Simulation summary

[rMS-RPBEl] orthorhombic HfGeO4 in Cmmm, orthorhombic: volume of the unit cell (Z = 2) = 133.8 Å³
[r2SCAN+U+rVV10] monoclinic Ni5O6 in C2/m, monoclinic: volume of the unit cell (Z = 2) = 209.0 Å³, volume per atom = 9.500 Å³
[HISS] tetragonal InZrLu2 in P4/mmm, tetragonal: volume of the unit cell = 103.5 Å³, number of atoms in the cell = 4, volume per atom = 25.88 Å³
[SevenNet-l3i5 (machine-learned potential)] monoclinic Sn2CdMg3O8 in Pm, monoclinic: volume of the unit cell (14 atoms) = 168.8 Å³
[r2SCAN] rhombohedral In4CdSb4Se in R3m, rhombohedral: volume of the unit cell (hexagonal axes, Z = 3) = 1023 Å³
[SevenNet-0 (machine-learned potential)] orthorhombic La7Sr in Immm, orthorhombic: volume of the unit cell = 634.0 Å³, number of atoms in the cell = 16
[RPBE] rock-salt CdTe: volume of the unit cell (Z = 4) = 240.2 Å³
[PBE] AgCuAl4 in Cmme: volume of the unit cell (Z = 4) = 394.7 Å³
[PET-MAD-S 1.6 (machine-learned potential)] RaAu2Cl6 in Immm: volume of the unit cell (Z = 2) = 505.2 Å³
[PBEsol] NbCo2 in P63/mmc: volume of the unit cell = 147.1 Å³, number of formula units Z = 4, volume per atom = 12.26 Å³
[optB86b-vdW] orthorhombic Ga2SiO5 in Pnnm, orthorhombic: volume of the unit cell = 379.8 Å³, number of formula units Z = 4
[r2SCAN] tetragonal GaZn2CuS4 in I-42m, tetragonal: volume of the unit cell (Z = 2) = 305.1 Å³, volume per atom = 19.07 Å³